Compound  Space group  Method  Result
intermetallic Fe2Pt8Zn  C2/m  r²SCAN  Bader partial charge averaged over Fe sites 0.97 e; Bader partial charge averaged over Pt sites -0.34 e; Bader partial charge averaged over Zn sites 0.76 e
intermetallic HfV4W  F-43m  r²SCAN  magnetization M 0.0 Bohr magnetons per atom